* CdIBr [R3m, no. 160]: the study of doping limits (r2SCAN+rVV10, against HSE06's band edges) n-type doping limit below the conduction-band bottom 0.43 eV
* AgGaI2Br2 [P1, no. 1]: HSE calculated least direct gap 3.59 eV, calculated band gap with spin-orbit coupling 3.37 eV, calculated least direct gap with spin-orbit coupling 3.37 eV
* HfGa [I41/amd, no. 141]: r²SCAN interband ε2 (3 eV) 12, interband ε2 (5 eV) 11
* C12H10Br2N2 [P21/c, no. 14]: r2SCAN+rVV10 electrons per atom (filled shells, C 2p) 2.8, band centre from the valence band top (filled shells, C 2p) -4.67 eV, electrons per atom (filled shells, H 1s) 0.7, band centre from the valence band top (filled shells, H 1s) -5.52 eV, electrons per atom (filled shells, N 2p) 3.6, band centre from the valence band top (filled shells, N 2p) -3.11 eV
* Sr2ZnBiN [P21/m]: r2SCAN+rVV10 electron mass (along b) 0.57 m_e, electron mass (at 22° from the normal to the bc plane) 0.66 m_e, electron mass (at 9° from [10−1]) 1.5 m_e
* Zn2Pd3O8 [C2/m, no. 12]: HSE electronic permittivity 6.71, refractive index 2.59, birefringence 0.593, reflectance below the gap 0.196, electronic polarisability 22.9 Å³ per formula unit
* Ho3Co2Ge4 [C2/m]: r²SCAN shear modulus 62 GPa, Young's modulus 154 GPa
* LaMgPd5P2 [P4/mmm, no. 123]: r²SCAN reflectance (450 nm) 51 %, reflectance (550 nm) 57 %, reflectance (633 nm) 61 %, reflectance (650 nm) 63 %
* Ti8SnGe16O47 [P1, no. 1]: HSE volume 13.0 Å³ per atom
* ordered CdSn0.5Si0.5P2 [I-4, no. 82], p-type carriers: r2SCAN + SOC Seebeck coefficient at 900 K (doping 1e+18 per cm³) 737 μV/K, Seebeck coefficient at 900 K (doping 1e+19 per cm³) 539 μV/K, Seebeck coefficient at 900 K (doping 1e+20 per cm³) 343 μV/K, Seebeck coefficient at 900 K (doping 1e+21 per cm³) 161 μV/K
* CsKSb [Pnma, no. 62]: r2SCAN+rVV10 density 3.86 g/cm³, energy above competing phases 20 meV/atom, cohesive energy 2.08 eV/atom
* Cu(OH)F [P21/c, no. 14]: r2SCAN+rVV10 hole density of states mass 7.2 m_e, effective density of valence states at 300 K 4.8e+20 per cm³, distance to the next valence band of its spin 0.01 eV